Simulation summary

According to PET-OMat-S (machine-learned potential), Cu5AgRu2 (P3m1) (+1.5% strain applied along the [0001] axis) has an atomic volume of 13.3 Å³ per atom. According to MACE-MPA-0 (machine-learned potential), SnPd4Ca2GeSi2 (P4mm) (2:2 superlattice) has an atomic volume of 19.3 Å³ per atom.